Calculated properties

triclinic Rb₃GePSe₇ (P-1), point defect F_{Se}, site 2i at 0.46 0.08 0.28, in the growth that favours it most by r2SCAN+rVV10 with HSE06 band edges => formation energy with Fermi level at valence band top (charge +1) -0.13 eV, formation energy with Fermi level at valence band top (charge 0) 1.07 eV, formation energy with Fermi level at valence band top (charge -1) 3.18 eV
monoclinic RbGaCr₂O₈ (C2/m), point defect Mg_{Ga}, in equilibrium with the phases into which the crystal would decompose by r2SCAN with HSE06 band edges => formation energy with Fermi level at valence band top (charge +1) 1.51 eV, formation energy with Fermi level at valence band top (charge 0) 1.44 eV, formation energy with Fermi level at valence band top (charge -1) 2.52 eV
tetragonal DyPS₄ (I4₁/acd), point defect Vac_{S}, site 32g at 0.09 0.11 0.0, in the growth that favours it most by r2SCAN with HSE06 band edges (remark: further charges may be stable) => formation energy with Fermi level at valence band top (charge +2) -0.89 eV, formation energy with Fermi level at valence band top (charge +1) -0.16 eV, formation energy with Fermi level at valence band top (charge 0) 0.90 eV
tetragonal CdBeS₂ (I-42d), point defect Cd_{S}, in the growth that favours it most by r2SCAN with HSE06 band edges => formation energy with Fermi level at valence band top (charge +2) -1.15 eV, formation energy with Fermi level at valence band top (charge +1) 1.04 eV, formation energy with Fermi level at valence band top (charge 0) 3.55 eV, formation energy with Fermi level at valence band top (charge -1) 6.81 eV, formation energy with Fermi level at valence band top (charge -2) 10.29 eV, formation energy with Fermi level at valence band top (charge -3) 14.49 eV
AgSO3F (P21), O vacancy, site 2a at 0.22 0.62 0.89, in the growth that favours it most by r2SCAN with HSE06 band edges (remark: further charges may be stable) => formation energy with Fermi level at valence band top (charge 0) 0.59 eV
orthorhombic ordered Bi₂Se₁.₅S₁.₅ (Pmc2₁), point defect Sᵢ, in the growth that favours it most by r2SCAN+rVV10 with HSE06 band edges (remark: further charges may be stable) => formation energy with Fermi level at valence band top (charge 0) 1.06 eV, formation energy with Fermi level at valence band top (charge -1) 2.85 eV, formation energy with Fermi level at valence band top (charge -2) 3.76 eV
tetragonal Sr₂CaBN₃ (P4/mmm), point defect La_{Sr}, in the growth that favours it most by r2SCAN with HSE06 band edges => formation energy with Fermi level at valence band top (charge +1) -0.85 eV, formation energy with Fermi level at valence band top (charge 0) 0.84 eV
rhombohedral TlCd(NO₂)₃ (R3), point defect F_{O}, site 9b at 0.0 0.77 0.29, in equilibrium with the phases into which the crystal would decompose by r2SCAN with HSE06 band edges (remark: further charges may be stable) => formation energy with Fermi level at valence band top (charge +1) 0.80 eV, formation energy with Fermi level at valence band top (charge 0) 1.86 eV
SrAl2O4 (P63), Mg on Al's site, site 6c at 0.02 0.34 0.7, in the growth that favours it most by r2SCAN with HSE06 band edges => formation energy with Fermi level at valence band top (charge +1) 1.35 eV, formation energy with Fermi level at valence band top (charge 0) 2.04 eV, formation energy with Fermi level at valence band top (charge -1) 3.81 eV
pyrite-type SnO2 (Pa-3), C on O's site, in the growth that favours it most by r2SCAN with HSE06 band edges (remark: further charges may be stable) => formation energy with Fermi level at valence band top (charge +4) -6.13 eV, formation energy with Fermi level at valence band top (charge +3) -3.65 eV, formation energy with Fermi level at valence band top (charge 0) 3.97 eV
monoclinic Al₂Si₂O₇ (C2/c), point defect Vac_{O}, site 8f at 0.21 0.42 0.11, in the growth that favours it most by r2SCAN with HSE06 band edges (remark: further charges may be stable) => formation energy with Fermi level at valence band top (charge +2) -5.40 eV, formation energy with Fermi level at valence band top (charge +1) -1.17 eV, formation energy with Fermi level at valence band top (charge 0) 1.57 eV
triclinic BaS₂O₇ (barium pyrosulfate) (P-1), point defect Hᵢ, in the growth that favours it most by r2SCAN with HSE06 band edges => formation energy with Fermi level at valence band top (charge +1) -1.70 eV, formation energy with Fermi level at valence band top (charge -1) 4.10 eV
orthorhombic Ga₂S₃ (gallium(III) sulfide) (Imm2), point defect N_{S}, site 4d at 0 0.33 0.24, in the growth that favours it most by r2SCAN with HSE06 band edges (remark: further charges may be stable) => formation energy with Fermi level at valence band top (charge 0) 1.99 eV, formation energy with Fermi level at valence band top (charge -1) 2.64 eV
olivine-type magnesium thioaluminate, point defect Fe_{Mg}, in the growth that favours it most by r2SCAN with HSE06 band edges (remark: further charges may be stable) => formation energy with Fermi level at valence band top (charge +3) -0.90 eV, formation energy with Fermi level at valence band top (charge +2) -1.15 eV, formation energy with Fermi level at valence band top (charge +1) -1.08 eV, formation energy with Fermi level at valence band top (charge 0) 0.26 eV, formation energy with Fermi level at valence band top (charge -1) 3.63 eV, formation energy with Fermi level at valence band top (charge -2) 8.05 eV
rhombohedral Ca₂Hf₇O₁₆ (R-3), point defect Li_{Ca}, in the growth that favours it most by r2SCAN with HSE06 band edges (remark: further charges may be stable) => formation energy with Fermi level at valence band top (charge +2) 0.25 eV, formation energy with Fermi level at valence band top (charge +1) 1.09 eV, formation energy with Fermi level at valence band top (charge -1) 3.24 eV
chalcopyrite silver indium sulfide, point defect Agᵢ, in the growth that favours it most by r2SCAN with HSE06 band edges => formation energy with Fermi level at valence band top (charge +1) -0.11 eV, formation energy with Fermi level at valence band top (charge 0) 1.33 eV